Q: What does HSE06 give for NiZnAl (P42/mmc)?
A: The unit cell volume is 89.06 Å³ and the number of atoms in the cell is 6.

Q: What does r2SCAN give for HfSnO4 (Pmmm, #47)?
A: The volume of the unit cell (Z = 2) is 148.2 Å³.

Task: estimate the r2SCAN result for zinc orthoarsenate (R-3m, #166).
Answer: volume of the unit cell (hexagonal axes) 420.8 Å³ and number of formula units Z 3

Task: estimate the PBE result for CsLi5S3 (P4/nmm).
Answer: volume of the conventional unit cell 355.9 Å³ and number of formula units Z 2

Q: What does PBE give for thorium sesquisulfide (Pnma, #62)?
A: The conventional cell volume (Z = 4) is 466.6 Å³.

Task: estimate the PET-OMAD-S (machine-learned potential) result for Ru2Nb3HfN6 (P3m1, #156).
Answer: cell volume (12 atoms) 126.9 Å³

Task: estimate the r2SCAN+U+rVV10 result for RuMnOBr4 (P2/m, #10).
Answer: cell volume V (14 atoms) 337.5 Å³ and volume per atom 24.11 Å³

Q: What does BEEF-vdW give for B2 zirconium cobalt (Pm-3m, #221)?
A: The unit cell volume is 33.02 Å³ and the number of formula units Z is 1.

Q: What does HSE06 give for Ga4ZnGeSi3O15 (P21/m, #11)?
A: The volume of the unit cell (Z = 2) is 571.7 Å³.

Q: What does r2SCAN+D3(BJ) give for Ag2HgGeS3Te (Cm)?
A: The cell volume V is 390.7 Å³ and the number of formula units Z is 2.

Q: What does r2SCAN+rVV10 give for KNbAs2O8 (Pnma, #62)?
A: The conventional cell volume is 694.6 Å³ and the number of atoms in the cell is 48.

Task: estimate the r2SCAN result for NbNa3O8 (I-42m, #121).
Answer: cell volume 291.9 Å³, number of atoms in the cell 24 and volume per atom 12.16 Å³

Q: What does r2SCAN+rVV10 give for BeHgO2 (P1, #1)?
A: The cell volume (Z = 8) is 379.8 Å³.

Q: What does LDA give for calcite-type chromium(III) borate?
A: The cell volume V (hexagonal axes) is 248.7 Å³ and the number of formula units Z is 6.

Q: What does r2SCAN give for PdBaSi (P213, #198)?
A: The unit-cell volume is 301.2 Å³ and the number of atoms in the cell is 12.

Q: What does PBEsol give for Ca2TiO4 (Pbca)?
A: The unit-cell volume is 343.0 Å³ and the number of atoms in the cell is 28.

Q: What does PBEsol give for Li2Nb2O3S3 (R3)?
A: The unit-cell volume (hexagonal axes) is 438.4 Å³, the number of formula units Z is 3 and the volume per atom is 14.61 Å³.

Task: estimate the PBEsol result for Zn2HgCdMg4S8 (Cm, #8).
Answer: unit cell volume (32 atoms) 712.3 Å³

Q: What does HSE06 give for InNaSe2 (R-3m, #166)?
A: The cell volume (hexagonal axes, 12 atoms) is 289.8 Å³ and the volume per atom is 24.15 Å³.

Q: What does r2SCAN+rVV10 give for Al3Mn5K3SbO18 (P1, #1)?
A: The conventional cell volume (Z = 1) is 411.3 Å³.

Task: estimate the HSE06 result for SnGaZnP3 (Cm, #8).
Answer: unit cell volume 263.5 Å³ and number of formula units Z 2

Task: estimate the PBEsol result for GaIn5N6 (P3m1, #156).
Answer: unit cell volume (12 atoms) 177.6 Å³ and volume per atom 14.80 Å³

Task: estimate the PBEsol result for SiNi3 (Pm-3m).
Answer: volume of the unit cell 41.45 Å³ and number of atoms in the cell 4

Q: What does r2SCAN give for Zr3CN2 (Cm, #8)?
A: The unit cell volume is 152.8 Å³ and the number of atoms in the cell is 12.

Q: What does PBEsol give for Bi7In8P (Imm2, #44)?
A: The unit cell volume is 1225 Å³ and the number of formula units Z is 2.

Task: estimate the r2SCAN result for Ir3TiPb4O14 (R-3m, #166).
Answer: volume of the conventional unit cell (hexagonal axes) 821.0 Å³ and number of formula units Z 3

Q: What does r2SCAN give for LiSn (I213)?
A: The conventional cell volume is 333.8 Å³ and the number of atoms in the cell is 16.

Q: What does r2SCAN give for SnSi2Ge (Cm)?
A: The cell volume V is 386.0 Å³ and the number of formula units Z is 4.

Task: estimate the PET-OMat-S+D3(BJ) (machine-learned potential) result for Bi6Se4S2Te3 (Cm, #8).
Answer: unit cell volume (30 atoms) 880.9 Å³

Task: estimate the r2SCAN result for FeHgSn2 (P-6m2).
Answer: unit cell volume (12 atoms) 268.7 Å³

Task: estimate the r2SCAN+D3(BJ) result for C2N2O (Cmce, #64) (remark: doubtful: two programs disagree under rVV10).
Answer: cell volume (Z = 8) 660.9 Å³

Task: estimate the PET-OMAD-S (machine-learned potential) result for Sn2GePb5 (Cmm2, #35).
Answer: cell volume 594.3 Å³ and number of atoms in the cell 16